First-principles data

Zn5SeS4 (space group I-4m2), interstitial H, in the growth that favours it most
functional: r²SCAN with HSE06 band edges
defect formation energy of the +1 charge state for E_F at the valence band edge: 0.59 eV
defect formation energy of the -1 charge state for E_F at the valence band edge: 4.35 eV

Zn2TeS (space group Cm), Cr_Zn defect, 2a site (0, 0, 0), most favorable growth conditions for the defect
functional: r²SCAN with HSE06 band edges
defect formation energy of the +2 charge state for E_F at the valence band edge: 1.09 eV
defect formation energy of the +1 charge state for E_F at the valence band edge: 0.51 eV
defect formation energy of the 0 charge state for E_F at the valence band edge: 0.82 eV
defect formation energy of the -1 charge state for E_F at the valence band edge: 2.32 eV

Li2Pt(IO3)6 (space group P3), V_Pt defect, in equilibrium with the host's decomposition products
functional: r²SCAN with HSE06 band edges
defect formation energy of the -4 charge state for E_F at the valence band edge: 10.63 eV

BaCu6Ge2S8 (space group Pbcm), Ge_Cu defect, 8e (0.44, 0.59, 0.55), under optimal growth conditions for forming this defect
functional: r²SCAN with HSE06 band edges
defect formation energy of the +1 charge state for E_F at the valence band edge: 0.26 eV
defect formation energy of the 0 charge state for E_F at the valence band edge: 1.30 eV
defect formation energy of the -1 charge state for E_F at the valence band edge: 2.77 eV

CaP (space group P-62m), O_P defect, Wyckoff position 4h (1/3, 2/3, 0.2), at the chemical potential limit that most favours the defect
functional: r²SCAN with HSE06 band edges
defect formation energy of the +1 charge state for E_F at the valence band edge: 2.28 eV
defect formation energy of the 0 charge state for E_F at the valence band edge: 2.22 eV
defect formation energy of the -1 charge state for E_F at the valence band edge: 2.28 eV

bulk Janus 3R-MoSeS, Nb_Mo defect, at the allowed chemical potentials that minimize its formation energy
functional: r²SCAN+rVV10 with HSE06 band edges
defect formation energy of the 0 charge state for E_F at the valence band edge: 0.21 eV
defect formation energy of the -1 charge state for E_F at the valence band edge: 0.29 eV

chalcopyrite CuBS2, S_B defect, at the allowed chemical potentials that minimize its formation energy
functional: r²SCAN with HSE06 band edges
defect formation energy of the -1 charge state for E_F at the valence band edge: 5.35 eV
defect formation energy of the -2 charge state for E_F at the valence band edge: 7.38 eV
defect formation energy of the -3 charge state for E_F at the valence band edge: 9.91 eV

devitrite (Na2Ca3Si6O16), V_O defect, Wyckoff position 2i (0.28, 1.0, 0.98), at the chemical potential limit that most favours the defect
functional: r²SCAN with HSE06 band edges
remark: further charges may be stable
defect formation energy of the +2 charge state for E_F at the valence band edge: -5.07 eV
defect formation energy of the 0 charge state for E_F at the valence band edge: 0.99 eV

SrSb2F12 (space group P-1), V_F defect, Wyckoff position 2i (0.44, 0.79, 0.09), at the chemical potential limit that most favours the defect
functional: r²SCAN+rVV10 with HSE06 band edges
remark: further charges may be stable
defect formation energy of the +1 charge state for E_F at the valence band edge: -2.93 eV
defect formation energy of the 0 charge state for E_F at the valence band edge: 2.19 eV
defect formation energy of the -1 charge state for E_F at the valence band edge: 7.35 eV

CaY2ZrO6 (space group R3), V_Y defect, 3a site (0, 0, 0.72), most favorable growth conditions for the defect
functional: r²SCAN with HSE06 band edges
defect formation energy of the +1 charge state for E_F at the valence band edge: 4.63 eV
defect formation energy of the 0 charge state for E_F at the valence band edge: 5.73 eV
defect formation energy of the -2 charge state for E_F at the valence band edge: 8.55 eV
defect formation energy of the -3 charge state for E_F at the valence band edge: 10.47 eV

MgBe2Te3 (space group Cc), Mg vacancy, in the growth that favours it most
functional: r²SCAN+rVV10 with HSE06 band edges
remark: further charges may be stable
defect formation energy of the -1 charge state for E_F at the valence band edge: 2.15 eV
defect formation energy of the -2 charge state for E_F at the valence band edge: 3.43 eV

BeSiAsP (space group Cc), V_As defect, at the allowed chemical potentials that minimize its formation energy
functional: r²SCAN with HSE06 band edges
defect formation energy of the +1 charge state for E_F at the valence band edge: 1.93 eV
defect formation energy of the 0 charge state for E_F at the valence band edge: 2.75 eV
defect formation energy of the -1 charge state for E_F at the valence band edge: 4.26 eV

tetragonal LaVO4 (space group I4_1/amd), Zr_La defect, at the allowed chemical potentials that minimize its formation energy
functional: r²SCAN with HSE06 band edges
remark: further charges may be stable
defect formation energy of the +1 charge state for E_F at the valence band edge: -2.37 eV
defect formation energy of the 0 charge state for E_F at the valence band edge: 1.34 eV

HfMo2O8 (space group P-31c), V_O defect, Wyckoff position 12i (0.16, 0.5, 0.13), at the chemical potential limit that most favours the defect
functional: r²SCAN+rVV10 with HSE06 band edges
remark: further charges may be stable
defect formation energy of the +2 charge state for E_F at the valence band edge: -4.12 eV
defect formation energy of the +1 charge state for E_F at the valence band edge: -0.96 eV

Y6MoO12 (space group R-3), Mg on Y's site, in the growth that favours it most
functional: r²SCAN with HSE06 band edges
remark: further charges may be stable
defect formation energy of the +1 charge state for E_F at the valence band edge: 0.72 eV
defect formation energy of the -1 charge state for E_F at the valence band edge: 3.05 eV

monoclinic Sr2ScSbO6, Li_Sr defect, at the allowed chemical potentials that minimize its formation energy
functional: r²SCAN with HSE06 band edges
defect formation energy of the +1 charge state for E_F at the valence band edge: 2.09 eV
defect formation energy of the 0 charge state for E_F at the valence band edge: 2.28 eV
defect formation energy of the -1 charge state for E_F at the valence band edge: 3.19 eV